Task: estimate the vdW-DF result for Zn3SSeTe (Imm2).
Answer: electron effective mass 0.12 m_e

Task: estimate the DFT-r2SCAN result for HInO₄Se (P1̄, no. 2).
Answer: K_0 42 GPa